First-principles data

LuPd3 (space group Pm-3m) | PET-MAD-S 1.6 (machine-learned potential) | unit cell volume (Z = 1): 66.52 Å³ | volume per atom: 16.63 Å³
HgCdSSe (space group P63mc) | HISS | unit cell volume (8 atoms): 215.2 Å³
Tl2AgBS3 (space group No. 146) | r2SCAN+rVV10 | unit cell volume (hexagonal axes, Z = 3): 551.9 Å³ | volume per atom: 26.28 Å³
BAlAsBi (space group No. 156) | r2SCAN+rVV10 | unit cell volume (Z = 1): 87.74 Å³
anticotunnite disodium sulfide | r²SCAN | unit cell volume (12 atoms): 253.4 Å³
L21 Ni2MnSn | r²SCAN | unit cell volume: 218.1 Å³ | number of formula units Z: 4
Cs2MgIBr3 (space group Immm) | vdW-DF-C09 | unit cell volume: 540.2 Å³ | number of formula units Z: 2
LaRh2IrGa4 intermetallic (space group No. 166) | r²SCAN | unit cell volume (hexagonal axes, 24 atoms): 417.8 Å³ | volume per atom: 17.41 Å³
YIn2AlN4 (yttrium indium aluminum nitride) (space group No. 6) | rMS-RPBEl | unit cell volume (8 atoms): 120.0 Å³
Ni2RuPt intermetallic (space group No. 123) | r²SCAN | unit cell volume (4 atoms): 49.92 Å³
Ba2BiSbO6 (space group No. 148) | r²SCAN | unit cell volume (hexagonal axes): 472.5 Å³ | number of formula units Z: 3 | volume per atom: 15.75 Å³
HfMn6Ge6 (hafnium manganese germanide) (space group No. 191) | r²SCAN | unit cell volume: 182.5 Å³ | number of atoms in the cell: 13 | volume per atom: 14.04 Å³